First-principles data

[r²SCAN] ScMg4Pd15 in P4/mmm: field gradient Vzz (Sc) = -0.24 ×10²¹ V/m², field gradient's asymmetry (Sc) = 0.00, quadrupole coupling size (Sc) = 1.26 MHz, highest NQR line (Sc) = 0.269 MHz
[HSE] Cd3In2Se6 in P3m1: calculated band gap = 0.00 eV
[r²SCAN+rVV10] scandium(0001)–1L tungsten disulfide interface: unrelaxed work of separation = 1.99 J/m², spacing = 2.17 Å, work function of the contact = 3.70 eV, change of vacuum level on adding the sheet = 0.789 eV
[HSE] anti-K2NiF4-type Ca4Bi2O: calculated least direct gap = 1.74 eV, calculated band gap with spin-orbit coupling = 0.86 eV, calculated least direct gap with spin-orbit coupling = 1.20 eV
[r²SCAN] orthorhombic Y2Ga2Sn in Cmmm, no. 65: states at Fermi level with spin-orbit coupling = 0.47 per eV per atom
[r²SCAN+rVV10] cubic MgPo2 in Pa-3, no. 205: energy of formation = -0.49 eV per atom
[r²SCAN+rVV10] orthorhombic CsBa2I5 in Immm, no. 71: electron mass (along b) = 0.68 m_e, electron mass (along a) = 0.69 m_e, electron mass (along c) = 1.1 m_e
[r²SCAN] NaScSiS4 in P21/m: energy of formation = -1.43 eV per atom
[HSE] rhombohedral Fe6MnCo2 in R-3, no. 148: net moment = 2.82 μB per atom
[BEEF-vdW] tetragonal ZrMoNi2Ge4 in P4mm, no. 99: energy of formation = -0.32 eV per atom
[r²SCAN] orthorhombic HoZn3 in Pnma, no. 62: elastic constant (C11) = 114 GPa, elastic constant (C12) = 61.4 GPa, elastic constant (C13) = 65.9 GPa, elastic constant (C22) = 155 GPa, elastic constant (C23) = 46.4 GPa, elastic constant (C33) = 140 GPa
[r²SCAN] hexagonal La6FeAl2 in P-62m, no. 189: states at the Fermi level = 0.67 per eV per atom